Calculated properties

* rhombohedral PbCdI4 in R-3m: PBE+rVV10L cell volume V (hexagonal axes, Z = 3) 716.6 Å³
* monoclinic ZnHg4Se2Te3 in Cm: r²SCAN cell volume V 629.5 Å³, number of formula units Z 2, volume per atom 31.47 Å³
* sillenite-type Bi12GeO20: HSE cell volume V 1066 Å³, number of formula units Z 2
* tetragonal NbSiAs in P4/nmm: PET-MAD-S 1.6 (machine-learned potential) cell volume V (6 atoms) 97.50 Å³